compound; space group; functional; result
C16H12N2; P21/c, no. 14; r²SCAN+rVV10; "unit cell volume 577.8 Å³; number of formula units Z 2"
W3Si4; I4/mmm, no. 139; PBEsol; "conventional cell volume 191.4 Å³; number of atoms in the cell 14"
Cs2KMoBr6; Fm-3m; PBEsol; "unit-cell volume 1427 Å³; number of atoms in the cell 40"
HfTa2; P63/mmc; r2SCAN; "unit cell volume 236.4 Å³; number of formula units Z 4; volume per atom 19.70 Å³"
ScNi3B2; P6/mmm; r2SCAN; "unit-cell volume 61.89 Å³; number of atoms in the cell 6; volume per atom 10.32 Å³"
LaCd9Al2; I41/amd; r2SCAN; "unit cell volume 1050 Å³; number of formula units Z 4"
Rb2SnO2S; Cmcm, no. 63; r²SCAN+rVV10; "cell volume V 527.0 Å³; number of formula units Z 4"
UV2O8; Pnma, no. 62; r²SCAN+rVV10; "unit-cell volume (44 atoms) 645.0 Å³; volume per atom 14.66 Å³"
Ta2NiSe5; Cmcm; r²SCAN+rVV10; "cell volume V 708.2 Å³; number of atoms in the cell 32; volume per atom 22.13 Å³"
V4Fe5Ge; P4/mmm, no. 123; PBEsol; "unit cell volume (Z = 1) 114.2 Å³; volume per atom 11.42 Å³"
Pt2B; P4/mmm, no. 123; HSE06; conventional cell volume (3 atoms) 38.45 Å³
In3AlSb4; P2/m, no. 10; PBEsol; "cell volume 211.7 Å³; number of formula units Z 1"